{"compound": "FePd3Ni2", "space_group": "Cmmm", "method": "GGA-PBEsol", "magnetic moment [μB per formula unit]": 5.52}
{"compound": "VCrCoCaSe₆", "space_group": "P1, triclinic", "method": "r²SCAN", "remark": "the magnetic order is undecided", "magnetic moment [μB per formula unit]": 4.13}
{"compound": "RuSm₂Si", "space_group": "Amm2, orthorhombic", "method": "r²SCAN", "remark": "4f moments left out", "magnetic moment [μB per formula unit]": 0.00}
{"compound": "NbZr₂VO₈", "space_group": "Cmm2, orthorhombic", "method": "optB88-vdW", "remark": "another spin order may be lower", "magnetic moment [μB per formula unit]": 2.00}
{"compound": "Fe₃VSc₄O₁₂", "space_group": "P-1, triclinic", "method": "r²SCAN", "remark": "another spin order may be lower", "magnetic moment [μB per formula unit]": 15.03}
{"compound": "SnCs₂As₂", "space_group": "Ibam, orthorhombic", "method": "r2SCAN+rVV10", "magnetic moment [μB per formula unit]": 0.00}
{"compound": "MnPtSe4", "space_group": "P-1", "method": "r2SCAN+rVV10", "magnetic moment [μB per formula unit]": 0.00}
{"compound": "Pt₂CoFe", "space_group": "Fm-3m, cubic", "method": "GGA-PBE", "remark": "not the ground state", "magnetic moment [μB per formula unit]": 5.63}
{"compound": "CoTl₃Cl₅", "space_group": "I4/mcm, tetragonal", "method": "r2SCAN+U+rVV10", "magnetic moment [μB per formula unit]": 0.00}
{"compound": "ScIn3S6", "space_group": "P3m1", "method": "r2SCAN+rVV10", "magnetic moment [μB per formula unit]": 0.00}
{"compound": "Ga₃Pt₁₂Ba₂Na₂", "space_group": "C2/m, monoclinic", "method": "r²SCAN", "magnetic moment [μB per formula unit]": 0.00}
{"compound": "LiCo6B4", "space_group": "P-6m2", "method": "WC", "remark": "another spin order may be lower", "magnetic moment [μB per formula unit]": 1.16}
{"compound": "CoNi3Al4", "space_group": "Im-3m", "method": "GGA-PBE", "magnetic moment [μB per formula unit]": 0.78}
{"compound": "LiP₄", "space_group": "C2/m, monoclinic", "method": "r²SCAN", "magnetic moment [μB per formula unit]": 0.00}
{"compound": "Pd₄BiTe₇", "space_group": "R3, rhombohedral", "method": "r²SCAN", "magnetic moment [μB per formula unit]": 0.00}
{"compound": "beta-cristobalite-type germanium oxide", "space_group": "I-42d, tetragonal", "method": "GGA-PBE", "magnetic moment [μB per formula unit]": 0.00}
{"compound": "Sb2AsSe2", "space_group": "C2/m", "method": "r2SCAN+D4", "magnetic moment [μB per formula unit]": 0.00}
{"compound": "Ni₅Pt₃IrFe₃", "space_group": "Pmmm, orthorhombic", "method": "LDA", "remark": "another spin order may be lower", "magnetic moment [μB per formula unit]": 13.19}
{"compound": "ZnAl2Se4", "space_group": "I-4", "method": "r²SCAN", "magnetic moment [μB per formula unit]": 0.00}
{"compound": "Cu₅Si₃", "space_group": "P6₃/mcm, hexagonal", "method": "r²SCAN", "magnetic moment [μB per formula unit]": 0.00}
{"compound": "In₂Zr", "space_group": "I4₁/amd, tetragonal", "method": "r²SCAN", "magnetic moment [μB per formula unit]": 0.00}
{"compound": "AlTi₂BaO₆", "space_group": "Cm, monoclinic", "method": "HSE", "remark": "another spin order may be lower", "magnetic moment [μB per formula unit]": 1.0}
{"compound": "Ti5Si3", "space_group": "P63/mcm", "method": "GGA-PBE", "magnetic moment [μB per formula unit]": 0.00}
{"compound": "BaFeS₂O₈", "space_group": "P-1, triclinic", "method": "r2SCAN+U", "remark": "the magnetic order is undecided", "magnetic moment [μB per formula unit]": 0.00}
{"compound": "Co₆U₃ScGe₂", "space_group": "P3m1, trigonal", "method": "AM05", "remark": "another spin order may be lower", "magnetic moment [μB per formula unit]": 1.13}
{"compound": "CuSnVS4", "space_group": "Imma", "method": "r²SCAN", "magnetic moment [μB per formula unit]": 0.00}
{"compound": "Ce₃BO₃S₃", "space_group": "P-1, triclinic", "method": "r²SCAN", "magnetic moment [μB per formula unit]": 3.0}
{"compound": "InRh₂Np₂", "space_group": "P4/mbm, tetragonal", "method": "GGA-PBEsol", "remark": "other calculations of this phase find no net moment", "magnetic moment [μB per formula unit]": 6.78}
{"compound": "CaThAu2Sb2", "space_group": "P-6m2", "method": "r²SCAN", "magnetic moment [μB per formula unit]": 0.00}
{"compound": "κ-Co3AlC", "space_group": "Pm-3m", "method": "r²SCAN", "magnetic moment [μB per formula unit]": 2.87}
{"compound": "Fe₂O", "space_group": "P-3m1, trigonal", "method": "GGA-PBEsol", "remark": "another spin order may be lower", "magnetic moment [μB per formula unit]": 6.50}
{"compound": "InAuSe₂", "space_group": "Ibam, orthorhombic", "method": "r2SCAN+rVV10", "magnetic moment [μB per formula unit]": 0.00}